Calculated properties

At the PBEsol level, Hg2Tl4ClF3 (C222) shows a cell volume (Z = 2) of 519.6 Å³.
According to PBEsol, KZnErH6 (P3m1) (remark: not the ground state) has a volume of the conventional unit cell (9 atoms) of 88.70 Å³.
At the r2SCAN level, YCuP2 (P2_1/m) shows a unit-cell volume (8 atoms) of 136.2 Å³.
According to rVV10, Sn2SbGaTe5 (P3m1) has a cell volume V (Z = 1) of 290.9 Å³.
At the LDA level, Na3VTe4 (R3m) shows a volume of the unit cell (hexagonal axes) of 671.4 Å³, a number of atoms in the cell of 24 and a volume per atom of 27.98 Å³.
According to r2SCAN, Ca2Gd2O5 (C2/m) has a volume of the conventional unit cell (Z = 6) of 779.8 Å³.
At the r2SCAN+rVV10 level, Pr2C2I (C2/c) shows a volume of the conventional unit cell of 462.6 Å³ and a number of atoms in the cell of 20.
At the r2SCAN+rVV10 level, RbHgI3·H2O (Cc) shows a unit cell volume of 934.4 Å³, a number of formula units Z of 4 and a volume per atom of 29.20 Å³.